1. Co3GaMn5Nb3 (space group P3m1): PET-OMat-S (machine-learned potential) unit cell volume 153.5 Å³, number of atoms in the cell 12
2. As2CuLaMg (space group P3m1): r2SCAN unit cell volume (Z = 1) 111.7 Å³
3. Nb2Pt3Ta (space group P4/mmm): MACE-MPA-0 (machine-learned potential) unit cell volume 98.65 Å³, number of formula units Z 1, volume per atom 16.44 Å³
4. O8Si3Ti (space group Cmmm): PET-MAD-S 1.6 (machine-learned potential) unit cell volume 202.0 Å³, number of formula units Z 2
5. GaTe2Tl (space group P4/mmm): MACE-MPA-0 (machine-learned potential) unit cell volume (Z = 1) 123.7 Å³
6. AuCuSn6 (space group R-3): r2SCAN unit cell volume (hexagonal axes) 586.8 Å³, number of atoms in the cell 24, volume per atom 24.45 Å³
7. orthorhombic BeN2Si: r2SCAN unit cell volume 133.3 Å³, number of formula units Z 4, volume per atom 8.330 Å³
8. BO3Pr (space group C2/c): HSE06 unit cell volume (60 atoms) 733.8 Å³
9. C5Si4Sn3 (space group P3m1): PBEsol unit cell volume 176.1 Å³, number of formula units Z 1
10. Ca2LiOSb (space group P4/mmm): MACE-MPA-0 (machine-learned potential) unit cell volume 101.0 Å³, number of atoms in the cell 5
11. PtCo2Ni2Al5 (space group Cm): r2SCAN (remark: doubtful) unit cell volume 246.8 Å³, number of atoms in the cell 20, volume per atom 12.34 Å³
12. B4C4LiNa3 (space group P-6m2): PBEsol unit cell volume 108.9 Å³, number of atoms in the cell 12, volume per atom 9.075 Å³
13. AgAl6PtRu (space group P4mm): r2SCAN unit cell volume 159.2 Å³, number of formula units Z 1
14. A15 IrTi3: r2SCAN+rVV10 unit cell volume 124.2 Å³, number of atoms in the cell 8
15. Ag3AuS2 (space group R-3m): r2SCAN+rVV10 unit cell volume (hexagonal axes) 447.8 Å³, number of atoms in the cell 18
16. C4Hf3V3 (space group P3m1): PBEsol unit cell volume 125.1 Å³, number of atoms in the cell 10
17. LiS (space group P63/mmc): PET-OMat-S (machine-learned potential) unit cell volume 131.1 Å³, number of atoms in the cell 8, volume per atom 16.39 Å³
18. Fe2GeO5 (space group I41/amd): r2SCAN+U unit cell volume (Z = 4) 385.6 Å³, volume per atom 12.05 Å³
19. Ba2FeO6Sn (space group P4/mmm): PBEsol unit cell volume (Z = 1) 131.2 Å³
20. NbO5SSnTa (space group Cm): PBEsol unit cell volume (18 atoms) 294.6 Å³
21. Li2NbO6Os (space group R-3): PBEsol unit cell volume (hexagonal axes, 30 atoms) 310.9 Å³, volume per atom 10.36 Å³
22. CGePb2 (space group P3m1): PBEsol unit cell volume 175.4 Å³, number of formula units Z 2
23. Nb5Mo2Re (space group P4/mmm): PBE unit cell volume (Z = 1) 136.0 Å³
24. Cs2AuRhF6 (space group Fm-3m): HSE06 unit cell volume (40 atoms) 725.5 Å³